DFT results

| Compound | Symmetry | Theory | Result |
|---|---|---|---|
| BaAuAl2Ge | I4mm, no. 107 | LDA | unit cell volume 212.6 Å³; number of atoms in the cell 10 |
| Pd3Al7 | Im-3m, no. 229 | PBEsol | volume of the conventional unit cell (40 atoms) 659.4 Å³ |
| RbBi2 | Fd-3m | vdW-DF2 | unit cell volume 990.0 Å³; number of formula units Z 8 |
| B20 CoSi | P213 | revPBE | volume of the unit cell 88.75 Å³; number of formula units Z 4 |